DFT results

[r2SCAN with HSE06 band edges] Ga3AlP4 [I-42m], P vacancy, in the growth that favours it most (remark: further charges may be stable): formation energy with Fermi level at valence band top (charge -3) = 8.66 eV
[r2SCAN with HSE06 band edges] CdBeGe₂P₄ [No. 82], carbon dopant on a phosphorus site, under the most favorable growth conditions for the defect: formation energy with Fermi level at valence band top (charge 0) = 2.87 eV, formation energy with Fermi level at valence band top (charge -1) = 2.90 eV
[r2SCAN with HSE06 band edges] Ta₂MgO₆ [No. 60], nitrogen dopant on an oxygen site, Wyckoff position 8d at (0.24, 0.37, 0.42), chemical potential limit that minimizes the defect formation energy: formation energy with Fermi level at valence band top (charge +3) = -2.04 eV, formation energy with Fermi level at valence band top (charge +2) = -1.03 eV, formation energy with Fermi level at valence band top (charge 0) = 2.24 eV, formation energy with Fermi level at valence band top (charge -1) = 4.52 eV
[r2SCAN with HSE06 band edges] In2Si2O7 [C2/m], interstitial Si, in the growth that favours it most (remark: further charges may be stable): formation energy with Fermi level at valence band top (charge +4) = -6.29 eV, formation energy with Fermi level at valence band top (charge +3) = -3.19 eV, formation energy with Fermi level at valence band top (charge +1) = 3.18 eV, formation energy with Fermi level at valence band top (charge 0) = 6.89 eV
[r2SCAN with HSE06 band edges] HgCuAgGeS₄ [No. 82], antisite silver on the mercury sublattice, under the most favorable growth conditions for the defect: formation energy with Fermi level at valence band top (charge 0) = 0.85 eV, formation energy with Fermi level at valence band top (charge -1) = 0.90 eV
[r2SCAN with HSE06 band edges] double perovskite TaScBa₂O₆ [No. 225], tantalum vacancy, under the most favorable growth conditions for the defect: formation energy with Fermi level at valence band top (charge +2) = 3.38 eV, formation energy with Fermi level at valence band top (charge 0) = 6.16 eV, formation energy with Fermi level at valence band top (charge -1) = 7.59 eV, formation energy with Fermi level at valence band top (charge -5) = 14.82 eV
[r2SCAN with HSE06 band edges] Ga₂SbP [No. 122], interstitial antimony, under the most favorable growth conditions for the defect: formation energy with Fermi level at valence band top (charge -2) = 6.82 eV
[r2SCAN with HSE06 band edges] 1:2 ordered perovskite Ta₂MgBa₃O₉, potassium dopant on a barium site, Wyckoff position 2d (1/3, 2/3, 0.34), most favorable growth conditions for the defect (remark: further charges may be stable): formation energy with Fermi level at valence band top (charge +1) = 1.43 eV, formation energy with Fermi level at valence band top (charge 0) = 1.33 eV, formation energy with Fermi level at valence band top (charge -1) = 2.03 eV